1. CoGa5Hf in P4/mmm: r2SCAN unit cell volume 109.5 Å³, number of atoms in the cell 7
2. La7Ni9 in Pm-3m: r2SCAN unit cell volume (16 atoms) 321.8 Å³
3. CuIn2SbSe2 in I-4m2: SOGGA unit cell volume (Z = 2) 324.8 Å³, volume per atom 27.07 Å³
4. In2Rh3Zr in P4/mmm: r2SCAN unit cell volume (6 atoms) 101.5 Å³, volume per atom 16.91 Å³